Calculations on Al₂Ga₂CaBa in P3̄m1 with r²SCAN yield a mean Bader basin volume (Ba) of 30.4 Å³, a mean Bader basin volume (Ca) of 15.3 Å³, a mean Bader basin volume (Ga) of 37.1 Å³ and a mean Bader basin volume (Al) of 19.8 Å³. Calculations on ZnPd₂Y in P6₃/mmc with r²SCAN yield a mean Bader basin volume (Y) of 15.2 Å³, a mean Bader basin volume (Pd) of 21.7 Å³ and a mean Bader basin volume (Zn) of 15.3 Å³.